{"compound": "cubic LiGa", "space_group": "Fd-3m", "method": "r²SCAN", "calculated density [g/cm³]": 4.33, "cohesive energy Ec [eV/atom]": 2.57, "N(EF) [per eV per atom]": 0.08}